compound  space group  functional  result
CaSiB3  Cmmm, orthorhombic  r2SCAN  unit cell volume 258.0 Å³; number of atoms in the cell 20
B2 NiAl  Pm-3m, cubic  LDA  unit cell volume 22.75 Å³; number of atoms in the cell 2
UCr2  Fd-3m  PET-OMat-S (machine-learned potential)  conventional cell volume (24 atoms) 360.3 Å³; volume per atom 15.01 Å³
BaSrTh2O6  Pmc2_1, orthorhombic  r2SCAN  cell volume 352.4 Å³; number of formula units Z 2; volume per atom 17.62 Å³
BaTa2S6  C2/m, monoclinic  r2SCAN+rVV10  volume of the conventional unit cell (Z = 2) 476.8 Å³; volume per atom 26.49 Å³
rocksalt GeSe  -  r2SCAN  unit cell volume 177.3 Å³; number of formula units Z 4
Ag2CdZn  P4/mmm, tetragonal  r2SCAN  volume of the conventional unit cell 68.40 Å³; number of formula units Z 1; volume per atom 17.10 Å³
TiZnAl2  I4/mmm  r2SCAN  cell volume (Z = 2) 125.2 Å³
Hg2SSe  P6_3mc, hexagonal  PBEsol  unit cell volume 218.0 Å³; number of formula units Z 2
MnFe5Co2  I4/mmm, tetragonal  PET-OMat-S (machine-learned potential)  cell volume V (Z = 2) 182.1 Å³
PtGe4  Ccce, orthorhombic  r2SCAN  unit cell volume 355.6 Å³; number of formula units Z 4
Co3Rh4Ga  Im-3m, cubic  r2SCAN  unit-cell volume (Z = 2) 210.4 Å³
In2Al5P2Sb5  Cm  PBE+D4  unit cell volume (28 atoms) 778.3 Å³
CoAl4Ni2Cu  P4mm, tetragonal  r2SCAN  unit cell volume 95.55 Å³; number of formula units Z 1
rutile SnO2  -  PBE  unit cell volume 74.92 Å³; number of atoms in the cell 6; volume per atom 12.49 Å³
B2 KCl  Pm-3m, cubic  PET-OMAD-S (machine-learned potential)  cell volume 52.20 Å³; number of atoms in the cell 2; volume per atom 26.10 Å³
Ti2PtGe2  P4/mbm, tetragonal  PET-MAD-S 1.6 (machine-learned potential)  conventional cell volume (Z = 2) 158.6 Å³
GeTe3  R-3m, rhombohedral  vdW-DF3-opt2  conventional cell volume (hexagonal axes) 691.2 Å³; number of formula units Z 6
Al3GaTe10  P1, triclinic  PET-OMAD-S+D3(BJ) (machine-learned potential)  unit cell volume 398.9 Å³; number of formula units Z 1; volume per atom 28.50 Å³
Ca2AuGa3  Cm, monoclinic  PBEsol  unit-cell volume 247.4 Å³; number of formula units Z 2
RhAl5  P4/mmm, tetragonal  PBEsol  unit cell volume 92.00 Å³; number of formula units Z 1
TaF5  I4/m, tetragonal  r2SCAN+D3(BJ)  cell volume 163.2 Å³; number of atoms in the cell 12
MgSnP2O8  C2/m  HSE06  conventional cell volume (24 atoms) 275.6 Å³
YScCo4Si2B2  P4/mmm, tetragonal  r2SCAN  volume of the unit cell 126.0 Å³; number of atoms in the cell 10